{"formula": "K4CdP2", "sg": "R-3m", "xc": "MACE-MPA-0 (machine-learned potential)", "unit-cell volume (hexagonal axes) [Å³]": 752.8, "number of formula units Z": 3}
{"formula": "titanium disulphide", "sg": "Pbcn", "xc": "GFN1-xTB (tight binding)", "cell volume [Å³]": 211.4, "number of atoms in the cell": 12}
{"formula": "SnGe3Si6", "sg": "I-4m2", "xc": "GFN1-xTB (tight binding)", "unit-cell volume [Å³]": 470.4, "number of formula units Z": 2, "volume per atom [Å³]": 23.52}
{"formula": "LiCu2Bi8Sb", "sg": "P-3m1", "xc": "r2SCAN+rVV10", "cell volume V (24 atoms) [Å³]": 696.0}
{"formula": "KAs3O4Cl2", "sg": "P1", "xc": "r2SCANh", "cell volume V [Å³]": 231.6, "number of formula units Z": 1}
{"formula": "CsTmS2", "sg": "P63/mmc", "xc": "PBEsol", "conventional cell volume [Å³]": 219.7, "number of formula units Z": 2}
{"formula": "Cs4Fe2S5", "sg": "Cm", "xc": "PBEsol", "remark": "not the ground state", "volume of the unit cell (22 atoms) [Å³]": 821.1, "volume per atom [Å³]": 37.32}
{"formula": "Ta5V3W2Ru2", "sg": "I4mm", "xc": "PET-OMat-S (machine-learned potential)", "unit cell volume (24 atoms) [Å³]": 382.3}
{"formula": "La2MnSiO6", "sg": "P4/mmm", "xc": "PET-OMat-S (machine-learned potential)", "volume of the unit cell (10 atoms) [Å³]": 118.4, "volume per atom [Å³]": 11.84}
{"formula": "chromium gallium carbide", "sg": "P63/mmc", "xc": "r2SCAN, at 300 K with vibrations", "unit-cell volume (8 atoms) [Å³]": 96.08}
{"formula": "zinc monoselenide", "sg": "P63/mmc", "xc": "PET-OMat-S (machine-learned potential)", "unit cell volume [Å³]": 78.21, "number of formula units Z": 2, "volume per atom [Å³]": 19.55}
{"formula": "Cs3OI", "sg": "Pm-3m", "xc": "MACE-MPA-0 (machine-learned potential)", "cell volume (Z = 1) [Å³]": 211.5, "volume per atom [Å³]": 42.31}
{"formula": "PdCo2Sn4", "sg": "R-3m", "xc": "PET-OMat-S (machine-learned potential)", "unit cell volume (hexagonal axes) [Å³]": 406.2, "number of formula units Z": 3}
{"formula": "Y3Ag4InS8", "sg": "R-3m", "xc": "r2SCAN+rVV10", "unit cell volume (hexagonal axes, 48 atoms) [Å³]": 997.9}
{"formula": "BeZrSi", "sg": "P63/mmc", "xc": "PBEsol", "unit cell volume (6 atoms) [Å³]": 85.52}
{"formula": "Y6Ni2Au", "sg": "Immm", "xc": "r2SCAN", "conventional cell volume [Å³]": 882.7, "number of atoms in the cell": 36, "volume per atom [Å³]": 24.52}
{"formula": "RhPtAgAl", "sg": "F-43m", "xc": "r2SCAN", "volume of the conventional unit cell (Z = 4) [Å³]": 241.4}
{"formula": "Nd2Pt2O7", "sg": "Fd-3m", "xc": "r2SCAN", "cell volume (Z = 8) [Å³]": 1133}
{"formula": "Zr3SnO8", "sg": "P-43m", "xc": "revTPSS", "unit cell volume (12 atoms) [Å³]": 136.2}
{"formula": "4H-germanium", "sg": "P63/mmc", "xc": "LDA", "unit cell volume [Å³]": 174.4, "number of atoms in the cell": 8, "volume per atom [Å³]": 21.81}
{"formula": "α-stannous selenide", "sg": "Pnma", "xc": "r2SCAN+rVV10", "volume of the unit cell (8 atoms) [Å³]": 215.4}
{"formula": "Rh5Pt", "sg": "P4/mmm", "xc": "HSE06", "unit cell volume (Z = 1) [Å³]": 82.59}
{"formula": "SnGeO4", "sg": "P-421m", "xc": "SevenNet-l3i5 (machine-learned potential)", "cell volume V [Å³]": 133.9, "number of formula units Z": 2}
{"formula": "cubic antiperovskite Ca3AsN", "xc": "r2SCAN+rVV10", "unit cell volume [Å³]": 105.3, "number of formula units Z": 1}
{"formula": "Cs5P5Se12", "sg": "P-4", "xc": "RPBE", "cell volume V (Z = 2) [Å³]": 1807}
{"formula": "Ti5NiN", "sg": "P4/mmm", "xc": "r2SCAN", "volume of the unit cell (7 atoms) [Å³]": 97.30, "volume per atom [Å³]": 13.90}
{"formula": "Ga3Al3P4As2", "sg": "Pmm2", "xc": "GFN1-xTB (tight binding)", "conventional cell volume (Z = 1) [Å³]": 265.1}
{"formula": "Ag2Zn2TeO6", "sg": "C2/m", "xc": "r2SCAN", "unit cell volume (Z = 2) [Å³]": 306.2, "volume per atom [Å³]": 13.92}
{"formula": "Ga3Al5Sb8", "sg": "P-4", "xc": "r2SCAN+rVV10", "volume of the unit cell [Å³]": 462.7, "number of formula units Z": 1, "volume per atom [Å³]": 28.92}
{"formula": "Ni3Sn", "sg": "I4/mmm", "xc": "optB88-vdW", "unit cell volume (8 atoms) [Å³]": 105.9, "volume per atom [Å³]": 13.23}
{"formula": "LuAlF6", "sg": "R-3", "xc": "r2SCAN+rVV10", "unit cell volume (hexagonal axes, Z = 3) [Å³]": 309.4, "volume per atom [Å³]": 12.89}
{"formula": "Pb3SeTe2", "sg": "P-3m1", "xc": "SOGGA", "unit cell volume [Å³]": 186.9, "number of formula units Z": 1, "volume per atom [Å³]": 31.16}